crystal  space group  case  theory  result
Cd2Ge2As3P  C2, No. 5  -  r2SCAN+rVV10  modulus of rigidity 33 GPa; Young modulus 84 GPa
Fe2PtO6  Pnnm, No. 58  -  r2SCAN+U  elastic constant C44 89.6 GPa; elastic constant C55 71.5 GPa; elastic constant C66 67.1 GPa
TiTa2W2Mo4  C2/m, No. 12  -  r2SCAN  Mo–Mo nearest-neighbor distance 2.68 Å; W–W nearest-neighbor distance 2.69 Å; nearest-neighbour Ti–Mo distance 2.75 Å; nearest-neighbour Ta–Mo distance 2.76 Å
HfTiSe2Te2  P-3m1, No. 164  -  r2SCAN+D3(BJ)  formation energy -1.09 eV/atom
phase III KNO3  -  -  r2SCAN  in-plane electron effective mass m*_ab 2.2 m_0; electron m* (∥ c) 7.9 m_0
CaMg2In2  I4/mmm, No. 139  -  r2SCAN  lightness (L*) 81; a* 9; CIE b* 5; C*_ab 10
Hf3Al5  Pmmm, No. 47  -  r2SCAN  modulus of rigidity 81.2 GPa; Young modulus 197 GPa; negative ratio of transverse to axial strain 0.21; density ρ 7.81 g/cm3; bulk modulus −V(∂P/∂V) 114 GPa; universal elastic anisotropy index 0.24
TlTcH2Cl8  C2/m  -  r2SCAN+rVV10  bulk modulus 13 GPa
TmAgSe2  P212121, No. 19  -  r2SCAN shifted to the HSE06 gap  refractive index in the long-wavelength limit 2.70; high-frequency dielectric constant ε_∞ 7.30; index of refraction at 589 nm 2.97; optical anisotropy Δn in the long-wavelength limit 0.096; optical anisotropy Δn (589 nm) 0.108; energy at which direct absorption first reaches 1 per micrometre 2.72 eV
Na8SnSb4  Fd-3m, No. 227  -  r2SCAN+rVV10 shifted to the HSE06 gap  direct absorption coefficient at 589 nm 7.3 per μm; ideal solar cell efficiency for a 0.5 μm thick absorber with direct absorption only 23.2 %
Ba2TiS4  Pnma, No. 62  -  r2SCAN+rVV10  rms vibrational amplitude of barium along a single axis at T = 0 K 0.044 Å; rms vibrational amplitude of titanium along a single axis at T = 0 K 0.043 Å; rms vibrational amplitude of sulfur along a single axis at T = 0 K 0.062 Å
Sc2ZrZn  Imm2  -  r2SCAN  magnitude of the Zn quadrupole coupling constant 1.84 MHz; frequency of the uppermost Zn NQR line 0.530 MHz
CaZnF4  I41/amd  -  r2SCAN  linear pressure coefficient of E_g 12.5 meV/GPa; theoretical band-gap deformation potential dE_g/d ln V -0.90 eV; theoretical volume deformation potential of the minimum direct band gap -0.94 eV; bulk modulus −V(∂P/∂V) 72.4 GPa
CaPdPb(10-10)  P-62m, No. 189  a half layer of CaPdPb termination above Pb  r2SCAN  specific surface energy 0.90 J m⁻²
YPdAu4  R3m, No. 160  -  HSE06  formation energy -0.59 eV/atom
K4Li2AlGaP4  I222, No. 23  -1.5% isotropic strain within the (001) plane  r2SCAN  theoretical E_g 2.11 eV